{"compound": "trigonal In2S51Sn25", "space_group": "P3", "method": "HSE06+D3", "remark": "the magnetic order is undecided", "magnetic moment per atom [μB/atom]": 0.03}
{"compound": "Hf0.45Al0.26Zr0.22Ti0.07O1.87 glass", "method": "r2SCAN+rVV10", "remark": "a learned potential made the glass", "minimum thermal conductivity κ_min at room temperature from the Cahill model [W/mK]": 1.0, "high-temperature limit of the Cahill-Pohl minimum thermal conductivity [W/mK]": 1.2, "longitudinal sound velocity v_l [km s⁻¹]": 5.35, "transverse sound velocity [km s⁻¹]": 2.78}
{"compound": "CrMnCoSi", "space_group": "F-43m", "method": "DFT (r2SCAN)", "ratio of absorption cross-section to particle volume for a small sphere suspended in water at wavelengths of 400 to 700 nm [μm²/μm³]": 6.2, "ratio of absorption cross-section to particle volume for a small sphere suspended in water at wavelengths of 700 to 1350 nm [μm²/μm³]": 3.0}
{"compound": "ZnAl10O16", "space_group": "R3m", "system": "N on O's site, site 9b at 0.15 0.85 0.27", "method": "r2SCAN with HSE06 band edges", "remark": "further charges may be stable", "number of singly occupied orbitals in the 0 charge state": 1, "number of singly occupied orbitals in the -1 charge state": 0.00}
{"compound": "tetragonal AsCuNa2Se4", "space_group": "I-42m", "method": "hybrid DFT (HSE06)", "theoretical smallest valence-to-conduction band gap at the same k-point [eV]": 1.036}
{"compound": "P42/mnm GeO2(101) on Pbam Ca2SnO4(111)", "method": "r2SCAN+rVV10 with HSE06 band edges", "valence band discontinuity ΔE_v (positive if higher in GeO2) [eV]": -0.15, "conduction band discontinuity ΔE_c (positive if higher in GeO2) [eV]": -0.87}
{"compound": "tetragonal AlBaGaTe4", "space_group": "P4/nbm", "system": "(100) face, 4.2 Å thick layer", "method": "DFT (LDA)", "remark": "doubtful: it includes the strain energy of another functional's geometry", "surface energy γ [J/m^2]": 0.35}
{"compound": "triclinic F11Li3Ni5O", "space_group": "P1", "method": "r2SCAN+U", "electron band mass [m_e]": 34.00}
{"compound": "tetragonal Cs3F7Tc", "space_group": "P4/mbm", "method": "DFT (r2SCAN)", "theoretical smallest direct gap [eV]": 3.52}
{"compound": "RhTe2 contact to ML BiOCl", "method": "r2SCAN+rVV10 with HSE06 band edges", "remark": "this method failed a lab check: a barrier's change between two contacts, against spectra", "hole Schottky barrier [eV]": 3.08}
{"compound": "monoclinic GeN2Sc3", "space_group": "C2/m", "method": "DFT (r2SCAN)", "cell volume per atom [Å^3/atom]": 15.2}
{"compound": "monoclinic BrH2Se2Y", "space_group": "P21/m", "method": "TASK", "theoretical band gap [eV]": 2.97}